First-principles data

Calculations on TiFeGe (titanium iron germanide) [#189] with r2SCAN meta-GGA yield a maximum local spin magnetic moment μ$_{spin}$ within a sphere of 2.29 μB.

Calculations on Sc$_{4}$SnO$_{8}$ (scandium tin oxide) [#12] (on the lattice of Sc4GeO8) with DD-r2SCANH yield a computed minimum direct energy gap of 7.071 eV.

With r2SCAN+D3(BJ), we obtain for KAgF2 [P63/mmc] (-3% biaxial strain in the (11-20) plane) a softest optical mode frequency at q = 0 (negative if unstable) of 35.31 cm⁻¹, a direction-averaged optical dielectric constant of 2.595 and a long-wavelength refractive index n$_{∞}$ averaged over polarisation directions of 1.611.

Calculations on Ba$_{3}$CdPu$_{2}$O$_{9}$ (barium cadmium plutonium oxide) [#164] with r2SCAN meta-GGA yield an absolute local spin moment on Pu including SOC of 2.56 μB.

Calculations on La$_{2}$Mo$_{2}$O$_{9}$ (lanthanum molybdenum oxide) [#1] with r2SCAN meta-GGA yield a position of the strongest infrared absorption band of 830 cm⁻¹, a band strength A of the most intense IR absorption of 860 km/mol, a combined IR intensity of all vibrational modes of 12836 km/mol and a highest LO frequency of the IR-active modes of 956 cm⁻¹.

With r2SCAN meta-GGA, we obtain for Y$_{2}$GaAlN$_{4}$ (yttrium gallium aluminum nitride) [#12] a ρ$_{calc}$ of 5.870 g/cm^3, a nearest-neighbor distance averaged over all atoms of 2.211 Å, a cell length a of 10.44 Å, a lattice parameter b of 3.245 Å, a lattice parameter c of 5.615 Å and a conventional-cell β of 100.5 deg.

With r2SCAN with HSE06 band edges, we obtain for a native Cu interstitial (Cu$_{\mathrm{i}}$) in Cu$_{2}$TiSe$_{3}$ (copper titanium selenide) [#12] an E(+/0) - E$_{VBM}$ of 0.74 eV and an E$_{CBM}$ - E(+/0) of 0.10 eV.

Calculations on electrons in Nb2SbO7F [Cmmm] with r2SCAN + spin-orbit coupling yield a thermopower at 300 K for a doping level of 1e+18 cm⁻³ of -370 μV/K, a thermopower at 300 K for a doping level of 1e+19 cm⁻³ of -184 μV/K, a thermopower at 300 K for a doping level of 1e+20 cm⁻³ of -90 μV/K and a thermopower at 300 K for a doping level of 1e+21 cm⁻³ of -70 μV/K.

With r2SCAN+rVV10, we obtain for Cl$_{8}$Ge$_{5}$Te$_{6}$ [#147] a net magnetization of 0.00 Bohr magnetons per atom.

With DFT-LDA, we obtain for C$_{4}$H$_{10}$N$_{2}$S$_{4}$ [#14] (+1.5% shear strain between [010] and [001]) a computed energy gap of 0.35 eV.

Calculations on Ba$_{2}$NbSnO$_{6}$ (barium niobium tin oxide) [#123] with r2SCAN meta-GGA yield a volume of 14.2 Å^3/atom.

With HSE06 + spin-orbit coupling, we obtain for electrons in NO$_{3}$PSr$_{2}$ [#62] a thermopower at 300 K for a doping level of 1e+18 cm⁻³ of -398 μV/K, a thermopower at 300 K for a doping level of 1e+19 cm⁻³ of -208 μV/K and a thermopower at 300 K for a doping level of 1e+20 cm⁻³ of -65 μV/K.

With r2SCAN meta-GGA, we obtain for Zn$_{2}$SnO$_{4}$ (zinc tin oxide) [#65] a highest LO frequency of the IR-active modes of 733 cm⁻¹.

Calculations on the La-Cu-In compound LaCu$_{4}$In [#216] with vdW-DF3-opt1 yield a bulk modulus K of 106 GPa.

With r2SCAN meta-GGA, we obtain for dolomite-type B$_{2}$MgO$_{6}$Sn an energy above the ground-state hull of 0.0 meV atom⁻¹, a cohesive energy of 5.95 eV atom⁻¹, a ρ$_{calc}$ of 4.51 g/cm^3 and a formation energy per atom including spin-orbit coupling of -2.513 eV atom⁻¹.

With r2SCAN meta-GGA, we obtain for the Ba-Pt-Au compound Ba$_{3}$Pt$_{2}$Au$_{4}$ [#12] a spectral reflectance R(λ) at 450 nm of 42 %, a spectral reflectance R(λ) at 550 nm of 37 %, a spectral reflectance R(λ) at 633 nm of 37 % and a spectral reflectance R(λ) at 650 nm of 37 %.